With HSE06, we obtain for rhombohedral GaCo₃Sc₂ (R3̄m, #166) (at 2.5 GPa) (remark: without LO-TO splitting) a highest zone-center phonon frequency of 376 cm-1. With rVV10, we obtain for trigonal InGeCrF₆ (P3, #143) (+0.75% uniaxial strain along [11-20]) (remark: without LO-TO splitting) a highest zone-center phonon frequency of 533 cm-1.